First-principles data

r²SCAN+rVV10 run on C7H11NO4S in P-1 finished: elastic constant (C24) = 2.1 GPa, elastic constant (C25) = -0.6 GPa, elastic constant (C26) = 6.8 GPa, elastic constant (C34) = -3.7 GPa, elastic constant (C35) = 0.9 GPa, elastic constant (C36) = 3.0 GPa
DFT-r2SCAN run on triclinic Ag1 Ba1 Cr2 O8 in P-1, No. 2 finished: elastic constant (C11) = 76.2 GPa, elastic constant (C12) = 39.1 GPa, elastic constant (C13) = 32.1 GPa, elastic constant (C22) = 56.3 GPa, elastic constant (C23) = 34.7 GPa, elastic constant (C33) = 126 GPa
r²SCAN+U run on CaMo2O4 in Pnma finished: elastic constant (C44) = 81.5 GPa, elastic constant (C55) = 60.8 GPa, elastic constant (C66) = 61.3 GPa
r²SCAN+U run on orthorhombic Bi1 Ca2 Cr1 O6 in Cmc2_1, No. 36 finished: elastic constant (C11) = 143 GPa, elastic constant (C12) = 30.6 GPa, elastic constant (C13) = 53.7 GPa, elastic constant (C22) = 91.0 GPa, elastic constant (C23) = 56.0 GPa, elastic constant (C33) = 189 GPa